At the r²SCAN+rVV10 level, Al3Sc(111) bonded to LaOBr(001) (remark: this method failed a lab check: a work of adhesion's change between two substrates) shows a separation work of 0.28 J m-2, a work of adhesion (limited to the metal's work of cohesion) of 0.28 J m-2 and an equilibrium contact angle of 144 deg.

At the r²SCAN+rVV10 level, α-Th(111) deposited on cubic TiC(100) shows an ideal work of separation (W_sep) of 2.78 J m-2, a shortest distance across the interface of 2.50 angstrom and a work function difference (Th minus TiC) of -1.04 eV.

At the r²SCAN+rVV10 level, rhombohedral Bi2Te2S(0001) deposited on hexagonal BN(0001) shows an ideal work of separation (W_sep) of 0.277 J m-2, a shortest distance across the interface of 3.79 angstrom and a dipole potential step across the interface of 0.231 eV.

According to r²SCAN+rVV10, tetragonal Hf5Te4(100) deposited on rhombohedral ZnTiO3(10-14) (remark: this method failed a lab check: work of separation) has an ideal work of separation (W_sep) of 0.80 J m-2.

According to r²SCAN+rVV10, Fm-3m LiCl(100) on Fm-3m SrO(100) has an ideal work of separation (W_sep) of 0.742 J m-2, a shortest distance across the interface of 2.31 angstrom and a dipole potential step across the interface of 2.72 eV.

According to r²SCAN+rVV10, bcc Mo(110) deposited on cubic GaP(110) (remark: this method failed a lab check: work of separation) has an ideal work of separation (W_sep) of 3.01 J m-2.

According to r²SCAN+rVV10, Fm-3m Al(100) on C2/m NbAs2(20-1) has an ideal work of separation (W_sep) of 1.89 J m-2, a shortest distance across the interface of 2.42 angstrom and a work function difference (Al minus NbAs2) of -0.777 eV.

According to r²SCAN+rVV10, rhombohedral Ba2NF(0001) deposited on trigonal CaMg2Bi2(0001) has an ideal work of separation (W_sep) of 0.904 J m-2, a shortest distance across the interface of 1.91 angstrom and a dipole potential step across the interface of -1.12 eV.